Simulation summary

[r2SCAN meta-GGA] Sn2Ga2Y in Cmcm, no. 63: real part ε1 of the complex permittivity for 633 nm light = -19, optical dielectric constant (imaginary part, 633 nm) = 30
[r2SCAN+U and HSE06] Cu8Fe2O21P4 in C2, no. 5: single-crystal elastic constant C11 = 132 GPa, single-crystal elastic constant C12 = 67.4 GPa, single-crystal elastic constant C13 = 77.1 GPa, single-crystal elastic constant C22 = 179 GPa, single-crystal elastic constant C23 = 83.6 GPa, single-crystal elastic constant C33 = 218 GPa
[GGA-PBEsol] ordered CsBaAs0.5Sb0.5 in P4mm, no. 99, under 0.5 GPa (remark: doubtful): mean clamped-ion dielectric constant = 7.166, orientationally averaged refractive index in the long-wavelength limit = 2.677
[r2SCAN meta-GGA] Sc2Cu2Ga in P4/mbm: modulus of the copper nuclear quadrupole coupling e²Qq/h = 17.9 MHz, highest Cu NQR frequency = 9.88 MHz, electric field gradient (EFG) Vzz at gallium nuclei = 6.18 ×10²¹ V/m², ηQ(Ga) = 0.00, modulus of the gallium nuclear quadrupole coupling e²Qq/h = 25.5 MHz, highest Ga NQR frequency = 12.8 MHz